We ran r2SCAN meta-GGA on VFeRuAl in F-43m and found that its plasma frequency is 0.92 eV, its rms Fermi velocity is 2.53 ×10⁵ m/s and its resistivity times mean free path is 154 ×10⁻¹⁶ Ω m².

When Co1 Cu1 La3 in No. 2 is calculated with r2SCAN meta-GGA, the plasma frequency is 2.27 eV, the rms Fermi velocity is 2.48 ×10⁵ m/s, the resistivity times mean free path is 25.5 ×10⁻¹⁶ Ω m², the lowest plasma frequency is 2.15 eV, the highest plasma frequency is 2.38 eV and the resistivity times mean free path along best axis is 23.1 ×10⁻¹⁶ Ω m².

We ran r2SCAN meta-GGA on Ca2 Hf1 P4 Ta1 in No. 10 and found that its plasma frequency is 3.70 eV, its rms Fermi velocity is 6.19 ×10⁵ m/s, its resistivity times mean free path is 22.9 ×10⁻¹⁶ Ω m², its lowest plasma frequency is 2.63 eV, its highest plasma frequency is 4.35 eV and its resistivity times mean free path along best axis is 16.9 ×10⁻¹⁶ Ω m².

When Bi1 Rh2 Sn1 in No. 14 is calculated with r2SCAN meta-GGA, the plasma frequency is 2.97 eV, the rms Fermi velocity is 5.44 ×10⁵ m/s, the resistivity times mean free path is 32.9 ×10⁻¹⁶ Ω m², the lowest plasma frequency is 2.15 eV, the highest plasma frequency is 3.91 eV and the resistivity times mean free path along best axis is 19.7 ×10⁻¹⁶ Ω m².